Sc5YN6 (scandium yttrium nitride) in Pmmm / r²SCAN / unit cell volume (12 atoms): 144.3 Å³